formula; space group; case; theory; calculated band gap [eV]
Ga7AlN8; Cm; at 6 GPa; HSE06@PBE; 3.65